First-principles data

We ran LDA on AlNiMn6 (Pm-3) (remark: another spin order may be lower) and found that its net moment is 14.55 μB/formula unit.
We ran r²SCAN on In2O2(CN2) (P-3m1) and found that its net magnetic moment is 0.00 μB per formula unit.
When Pb8LiK7O12 (P1) is calculated with r²SCAN, the net magnetic moment is 0.00 μB per formula unit.
We ran r²SCAN on Zr4C3O (Cmmm) and found that its magnetic moment is 0.00 μB per formula unit.